Computed values

Crystal; Symmetry; Case; Functional; Remark; Result; lab value
SrGa2As2; P2/m; P on As's site, site 2n at 0.24 0.5 0.02, in the growth that favours it most; r2SCAN with HSE06 band edges; -; formation energy (E_F = E_g/2) 0.01 eV; -
DyMoB4; Pbam; (211) facet, outermost layer DyMoB4, subsurface DyMoB4; r²SCAN; -; γ_surf 2.5 J/m^2; -
MgInGaTe4; I-4; at 300 K; r2SCAN+rVV10; -; "50% thermal conductivity accumulation frequency at 100 nm grain size 35 1/cm; 90% thermal conductivity accumulation frequency at 100 nm grain size 68 1/cm"; -
Ag3In2(PO4)3; C2/c; -; r²SCAN; -; "number of 3p electrons per phosphorus atom in filled states 1.1; occupied P 3p band centre relative to the VBM -6.39 eV; number of 2p electrons per oxygen atom in filled states 5.0; occupied O 2p band centre relative to the VBM -4.23 eV"; -
SiO2; Ibam; -; r²SCAN; -; ΔE_f -3.0 eV/atom; SiO2 (phase not stated): formation enthalpy -910.9 kJ/mol (298 K)
ML MoTe2 supported on CuZn(110); -; -; r2SCAN+rVV10 with HSE06 band edges; this method failed a lab check: a barrier's change between two contacts, against spectra; "Schottky barrier to the conduction band 0.512 eV; Schottky barrier to the valence band 0.864 eV"; -
cubic scandium oxide; -; (201) facet, outermost layer O, subsurface Sc, ScO2, 2 O and O, from the bulk band edges; r²SCAN; -; surface ionization potential 6.7 eV; -
Lu6UO12; R-3; -; r²SCAN; -; "number of 5d electrons per lutetium atom in filled states 1.2; occupied Lu 5d band centre relative to the VBM -2.66 eV; number of 4f electrons per lutetium atom in filled states 14; occupied Lu 4f band centre relative to the VBM -1.70 eV; number of 6d electrons per uranium atom in filled states 1.7; occupied U 6d band centre relative to the VBM -3.82 eV"; -
HfTi2TaN4; I4/mmm; -; r2SCAN with the coupling to phonons; -; γ (r2SCAN) 21.27 mJ/(mol K²); -
Ti4VIr5; Pmmm; -; r²SCAN; -; "modulus of the V atomic spin moment with SO coupling 0.69 Bohr magnetons; total spin magnetic moment with spin-orbit coupling 0.45 μB per formula unit"; -
lithium neodymium tetraphosphate (LiNdP4O12); C2/c; -; r²SCAN; -; "maximum phonon frequency 1340 1/cm; highest LO phonon frequency at Γ 1333 1/cm; first moment of the normalized phonon density of states 527 1/cm; Debye temp. (from avg. phonon frequency) 1011 K; largest phonon DOS gap 106 1/cm; zero-point energy 98.0 meV atom⁻¹"; -
Ca15Ti15Ru2O48; P1; -; r²SCAN; -; "density 4.26 g/cc; energy relative to competing phases 38 meV atom⁻¹; E_coh 6.39 eV/atom"; -